| compound | symmetry | system | method | remark | result |
|---|---|---|---|---|---|
| stannite-type GaZn2CuSe4 | - | lithium incorporated on the zinc sublattice (Li_Zn), in the growth that favours it most | r2SCAN with HSE06 band edges | - | formation energy at the VBM for charge state 0 0.88 eV; formation energy at the VBM for charge state -1 0.94 eV |
| AlInMgTe4 | I-4 | scandium incorporated on the magnesium sublattice (Sc_Mg), in the growth that favours it most | r2SCAN+rVV10 with HSE06 band edges | - | formation energy at the VBM for charge state +1 -0.06 eV; formation energy at the VBM for charge state 0 1.61 eV; formation energy at the VBM for charge state -1 3.46 eV; formation energy at the VBM for charge state -2 5.78 eV; formation energy at the VBM for charge state -3 8.69 eV |
| cubic diamond (carbon) | - | tungsten at an interstitial site (W_i), in the growth that favours it most | r2SCAN with HSE06 band edges | - | formation energy at the VBM for charge state +2 20.93 eV; formation energy at the VBM for charge state +1 22.11 eV; formation energy at the VBM for charge state 0 23.03 eV; formation energy at the VBM for charge state -1 26.85 eV; formation energy at the VBM for charge state -2 31.59 eV |
| Ti3O3N2 | Cmcm | Ti vacancy, site 4c at 0 0.2 0.25, in equilibrium with the phases into which the crystal would decompose | r2SCAN with HSE06 band edges | further charges may be stable | formation energy at the VBM for charge state +2 0.89 eV; formation energy at the VBM for charge state +1 2.69 eV; formation energy at the VBM for charge state 0 4.28 eV; formation energy at the VBM for charge state -1 6.40 eV; formation energy at the VBM for charge state -4 11.12 eV |
| In2Ca3Si3O12 | Ia-3d | cobalt incorporated on the indium sublattice (Co_In), in the growth that favours it most | r2SCAN with HSE06 band edges | further charges may be stable | formation energy at the VBM for charge state +1 -0.63 eV; formation energy at the VBM for charge state 0 0.71 eV; formation energy at the VBM for charge state -1 3.58 eV; formation energy at the VBM for charge state -2 9.39 eV |
| zinc rhodium oxide | Fd-3m | chlorine incorporated on the oxygen sublattice (Cl_O), in the growth that favours it most | r2SCAN with HSE06 band edges | - | formation energy at the VBM for charge state 0 2.96 eV; formation energy at the VBM for charge state -1 5.46 eV; formation energy at the VBM for charge state -2 8.95 eV |
| Sc2NdNa3Te6 | C2/m | missing sodium atom (V_Na), site 2a at 0 0 0, in the growth that favours it most | r2SCAN+rVV10 with HSE06 band edges | - | formation energy at the VBM for charge state 0 0.97 eV; formation energy at the VBM for charge state -1 0.99 eV |
| ordered RbZnAs0.5P0.5 | P-6m2 | aluminum incorporated on the zinc sublattice (Al_Zn), site 1f at 2/3 1/3 0.5, in the growth that favours it most | r2SCAN+rVV10 with HSE06 band edges | - | formation energy at the VBM for charge state +1 0.15 eV; formation energy at the VBM for charge state 0 1.08 eV; formation energy at the VBM for charge state -1 2.67 eV |
| Al2SnB2O6F2 | I41/amd | magnesium incorporated on the aluminum sublattice (Mg_Al), in the growth that favours it most | r2SCAN with HSE06 band edges | further charges may be stable | formation energy at the VBM for charge state 0 1.78 eV; formation energy at the VBM for charge state -1 3.43 eV |
| strontium indium sulfide | Fddd | hydrogen at an interstitial site (H_i), in the growth that favours it most | r2SCAN+rVV10 with HSE06 band edges | - | formation energy at the VBM for charge state +1 -0.38 eV; formation energy at the VBM for charge state -1 4.01 eV |
| moskvinite YNa2KSi6O15 | - | hydrogen at an interstitial site (H_i), in the growth that favours it most | r2SCAN with HSE06 band edges | - | formation energy at the VBM for charge state +1 -2.09 eV; formation energy at the VBM for charge state 0 3.23 eV; formation energy at the VBM for charge state -1 6.98 eV |
| SrIn2P2 | P63/mmc | C on P's site, in the growth that favours it most | r2SCAN+rVV10 with HSE06 band edges | - | formation energy at the VBM for charge state 0 2.31 eV; formation energy at the VBM for charge state -1 2.33 eV |
| strontium indate | Pnma | missing indium atom (V_In), site 4c at 0.07 0.25 0.39, in the growth that favours it most | r2SCAN with HSE06 band edges | further charges may be stable | formation energy at the VBM for charge state +1 4.15 eV; formation energy at the VBM for charge state 0 5.57 eV; formation energy at the VBM for charge state -1 6.82 eV; formation energy at the VBM for charge state -2 7.46 eV; formation energy at the VBM for charge state -3 9.62 eV |
| half-Heusler BiCoZr | - | tellurium incorporated on the bismuth sublattice (Te_Bi), in the growth that favours it most | r2SCAN with HSE06 band edges | further charges may be stable | formation energy at the VBM for charge state +1 -0.79 eV; formation energy at the VBM for charge state 0 0.50 eV |
| ordered Cd0.125Zn0.875Se | F-43m | missing selenium atom (V_Se), site 16e at 0.87 0.87 0.87, in the growth that favours it most | r2SCAN with HSE06 band edges | further charges may be stable | formation energy at the VBM for charge state +2 -0.46 eV; formation energy at the VBM for charge state +1 0.86 eV; formation energy at the VBM for charge state 0 1.55 eV |
| SZO | Pnma | hydrogen at an interstitial site (H_i), in the growth that favours it most | r2SCAN with HSE06 band edges | - | formation energy at the VBM for charge state +1 -1.84 eV; formation energy at the VBM for charge state -1 6.35 eV |
| aktashite (Hg3Cu6As4S12) | - | copper antisite on the arsenic site (Cu_As), site 9b at 0.17 0.12 0.99, in the growth that favours it most | r2SCAN with HSE06 band edges | further charges may be stable | formation energy at the VBM for charge state -1 1.27 eV; formation energy at the VBM for charge state -2 2.25 eV; formation energy at the VBM for charge state -3 3.85 eV; formation energy at the VBM for charge state -4 4.88 eV |
| K2AuP | Cmcm | interstitial Au, in the growth that favours it most | r2SCAN+rVV10 with HSE06 band edges | further charges may be stable | formation energy at the VBM for charge state +1 0.75 eV; formation energy at the VBM for charge state -1 3.51 eV |
| red lead (Pb3O4) | - | missing lead atom (V_Pb), site 8h at 0.15 0.16 0, in equilibrium with the phases into which the crystal would decompose | r2SCAN with HSE06 band edges | - | formation energy at the VBM for charge state +2 3.14 eV; formation energy at the VBM for charge state +1 2.88 eV; formation energy at the VBM for charge state -2 4.87 eV |
| Ga2InN3 | Cmc21 | missing gallium atom (V_Ga), in equilibrium with the phases into which the crystal would decompose | r2SCAN with HSE06 band edges | further charges may be stable | formation energy at the VBM for charge state -3 11.80 eV |
| alpha-vanadium(V) oxide | - | nitrogen incorporated on the oxygen sublattice (N_O), site 4e at 0.25 0.57 1.0, in the growth that favours it most | r2SCAN+rVV10 with HSE06 band edges | - | formation energy at the VBM for charge state +3 -1.61 eV |
| In4HgAs4Se | R3m | nitrogen incorporated on the selenium sublattice (N_Se), in the growth that favours it most | r2SCAN+rVV10 with HSE06 band edges | - | formation energy at the VBM for charge state +1 4.32 eV; formation energy at the VBM for charge state 0 3.59 eV; formation energy at the VBM for charge state -1 3.62 eV |
| Cu2P7 | C2/m | arsenic incorporated on the phosphorus sublattice (As_P), site 8j at 0.12 0.34 0.17, in the growth that favours it most | r2SCAN with HSE06 band edges | - | formation energy at the VBM for charge state 0 -0.02 eV |
| Ga4CdP4S | R3m | samarium incorporated on the cadmium sublattice (Sm_Cd), in the growth that favours it most | r2SCAN with HSE06 band edges | - | formation energy at the VBM for charge state +1 0.78 eV; formation energy at the VBM for charge state 0 3.12 eV |